r²SCAN with HSE06 band edges predicts that the S_Ge defect in Ge-I (remark: further charges may be stable) has a zero phonon line (hole capture at charge 0) of 0.43 eV, a relaxation energy (hole capture at charge 0) of 0.12 eV, a mean phonon energy (hole capture at charge 0) of 23 meV, a lower bound on the Huang Rhys factor (hole capture at charge 0) of 5.1, a classical barrier to nonradiative capture (hole capture at charge 0) of 0.21 eV and an emission peak if radiative (hole capture at charge 0) of 0.31 eV. r²SCAN+rVV10 with HSE06 band edges gives the Cl_S defect in I-Cu2WS4 a zero phonon line (hole capture at charge 0) of 1.34 eV, a relaxation energy (hole capture at charge 0) of 0.21 eV, a mean phonon energy (hole capture at charge 0) of 30 meV, a lower bound on the Huang Rhys factor (hole capture at charge 0) of 7.1, a classical barrier to nonradiative capture (hole capture at charge 0) of 1.52 eV and an emission peak if radiative (hole capture at charge 0) of 1.13 eV. HSE06 gives the W_i defect in Si2(CN2)N2 (space group #41) a zero phonon line (electron capture at charge +1) of 3.86 eV, a relaxation energy (electron capture at charge +1) of 1.32 eV, a mean phonon energy (electron capture at charge +1) of 63 meV, a lower bound on the Huang Rhys factor (electron capture at charge +1) of 21.1, a classical barrier to nonradiative capture (electron capture at charge +1) of 1.22 eV and an emission peak if radiative (electron capture at charge +1) of 2.54 eV. r²SCAN with HSE06 band edges gives N on O's site in BaZrO3 (space group I4/mcm) (site 4a at 0 0 0.25) a zero phonon line (electron capture at charge 0) of 2.80 eV, a relaxation energy (electron capture at charge 0) of 1.25 eV, a mean phonon energy (electron capture at charge 0) of 51 meV and an emission peak if radiative (electron capture at charge 0) of 1.55 eV.